Computed values

hybrid DFT (HSE06) predicts that F on S's site in Cu2HgSiTe3S (Cm) has an ε(0/+1) − E_v of 0.78 eV and a donor ionization energy (0/+1) of 0.01 eV.

hybrid DFT (HSE06) gives P incorporated on the Si sublattice in C40 MoSi2 (remark: further charges may be stable) an ε(0/+1) − E_v of 0.54 eV and a donor ionization energy (0/+1) of 0.00 eV.

DD-RSH-CAM predicts that a Te vacancy defect in O6 Sn1 Sr1 Te1 (P312, No. 149) has an ε(+3/+4) − E_v of 1.12 eV, an E_c − ε(+3/+4) of 5.52 eV, an ε(+2/+3) − E_v of 1.75 eV, an E_c − ε(+2/+3) of 4.88 eV, an ε(+1/+2) − E_v of 3.88 eV and an E_c − ε(+1/+2) of 2.76 eV.

hybrid DFT (HSE06) predicts that Ge vacancy in Cu2CdGeSeS3 (Cm) has an ε(+1/+2) − E_v of 0.41 eV, an E_c − ε(+1/+2) of 1.00 eV, an ε(-2/-1) − E_v of 1.06 eV and an E_c − ε(-2/-1) of 0.35 eV.

DD-RSH-CAM gives Ge incorporated on the Zr sublattice in monoclinic ZrO2 an ε(0/+2) − E_v of 1.71 eV, an E_c − ε(0/+2) of 4.57 eV, an ε(-2/0) − E_v of 4.40 eV and an E_c − ε(-2/0) of 1.87 eV.

DD-RSH-CAM gives Fe incorporated on the Dy sublattice in Bi2 Dy1 I1 O4 (P4/mmm, No. 123) (remark: 4f levels left out) an acceptor ionization energy (-1/0) of 1.52 eV and an E_c − ε(-1/0) of 1.08 eV.

hybrid DFT (HSE06) gives H in an interstitial position in Ba2 O9 P2 Te1 (P-1, No. 2) an ε(-1/+1) − E_v of 3.45 eV and an E_c − ε(-1/+1) of 1.71 eV.

hybrid DFT (HSE06) predicts that Mg incorporated on the La sublattice in Ca2 La1 Nb1 O6 (Pc, No. 7) (remark: further charges may be stable) has an ε(-1/+1) − E_v of 0.90 eV and an E_c − ε(-1/+1) of 4.20 eV.

hybrid DFT (HSE06) gives F incorporated on the Se sublattice in Ag2 Cd1 S2 Se2 Sn1 (Fmm2, No. 42) an ε(0/+1) − E_v of 0.89 eV and a donor ionization energy (0/+1) of 0.01 eV.

DD-RSH-CAM gives O vacancy in Y(SeO3)F (P21/m) (site 2e at 0.08 0.25 0.48) an ε(+1/+2) − E_v of 2.57 eV, an E_c − ε(+1/+2) of 5.10 eV, an ε(0/+1) − E_v of 3.36 eV and a donor ionization energy (0/+1) of 4.31 eV.

hybrid DFT (HSE06) predicts that a nitrogen–silicon divacancy in β-Si3N4 has an ε(+1/+2) − E_v of 0.38 eV, an E_c − ε(+1/+2) of 5.40 eV, an ε(0/+1) − E_v of 0.99 eV, a donor ionization energy (0/+1) of 4.79 eV, an acceptor ionization energy (-1/0) of 1.31 eV and an E_c − ε(-1/0) of 4.46 eV.

r2SCAN with HSE06 band edges gives interstitial H in SrMg3TiN4 (I41/a) an ε(-1/+1) − E_v of 2.28 eV and an E_c − ε(-1/+1) of 1.31 eV.

hybrid DFT (HSE06) predicts that Pm incorporated on the Cu sublattice in C1 Cu1 Li1 O3 (P21/c, No. 14) (remark: 4f levels left out) has an ε(+1/+2) − E_v of 1.21 eV, an E_c − ε(+1/+2) of 2.35 eV, an ε(0/+1) − E_v of 1.23 eV and a donor ionization energy (0/+1) of 2.33 eV.

hybrid DFT (HSE06) gives Fe on Mg's site in Mg5Se4S (Immm) (site 4i at 0 0 0.2) an ε(0/+1) − E_v of 0.36 eV and a donor ionization energy (0/+1) of 2.33 eV.

r2SCAN with HSE06 band edges gives C on O's site in Y3O4Br (Cmcm) (site 8f at 0 0.27 0.09) (remark: further charges may be stable) an ε(+3/+4) − E_v of 1.14 eV, an E_c − ε(+3/+4) of 4.64 eV, an ε(+2/+3) − E_v of 1.87 eV, an E_c − ε(+2/+3) of 3.90 eV, an ε(+1/+2) − E_v of 2.53 eV and an E_c − ε(+1/+2) of 3.24 eV.

DD-RSH-CAM predicts that a Te antisite on the Cd site in wurtzite CdTe (remark: further charges may be stable) has an ε(+1/+2) − E_v of 0.28 eV, an E_c − ε(+1/+2) of 1.75 eV, an ε(0/+1) − E_v of 0.60 eV, a donor ionization energy (0/+1) of 1.43 eV, an ε(-2/0) − E_v of 1.67 eV and an E_c − ε(-2/0) of 0.36 eV.